Calculated properties

1. Ag<sub>2</sub>Mg<sub>2</sub>Sr (I4/mmm): r2SCAN magnitude of C<sub>Q</sub>(Mg) 0.347 MHz, highest ν<sub>NQR</sub>(Mg) 0.104 MHz, silver electric field gradient (V<sub>zz</sub>) -5.61 ×10²¹ V/m², EFG asymmetry (Ag) 0.00
2. ordered Hf<sub>0.5</sub>Ti<sub>0.5</sub>Sb<sub>0.5</sub>As<sub>0.5</sub> (P-6m2): r2SCAN magnitude of C<sub>Q</sub>(Ti) 8.88 MHz, highest ν<sub>NQR</sub>(Ti) 1.90 MHz, arsenic electric field gradient (V<sub>zz</sub>) 2.23 ×10²¹ V/m², EFG asymmetry (As) 0.00, magnitude of C<sub>Q</sub>(As) 16.8 MHz, highest ν<sub>NQR</sub>(As) 8.39 MHz
3. KN<sub>2</sub>H<sub>6</sub>S (C2/c): r2SCAN+rVV10 magnitude of C<sub>Q</sub>(N) 3.62 MHz, highest ν<sub>NQR</sub>(N) 2.83 MHz, sulfur electric field gradient (V<sub>zz</sub>) 26.0 ×10²¹ V/m², EFG asymmetry (S) 0.24, magnitude of C<sub>Q</sub>(S) 43.7 MHz, highest ν<sub>NQR</sub>(S) 22.1 MHz
4. C<sub>12</sub>H<sub>9</sub>MnO<sub>3</sub>S (P2<sub>1</sub>/m): r2SCAN+rVV10 magnitude of C<sub>Q</sub>(S) 24.8 MHz, highest ν<sub>NQR</sub>(S) 12.4 MHz